{"compound": "HfZr3O8", "space_group": "Amm2", "method": "GGA-PBEsol", "unit cell volume [Å³]": 264.5, "number of atoms in the cell": 24}
{"compound": "Ac7K4Cl25", "space_group": "Pm", "method": "HSEsol", "unit cell volume (Z = 1) [Å³]": 1035, "volume per atom [Å³]": 28.75}
{"compound": "LiPoO2Br", "space_group": "P2_1/m", "method": "HSE", "unit cell volume [Å³]": 187.7, "number of formula units Z": 2}
{"compound": "La2Sb2Te3", "space_group": "R-3m", "method": "r²SCAN+rVV10", "remark": "doubtful", "unit cell volume (hexagonal axes, 21 atoms) [Å³]": 687.4}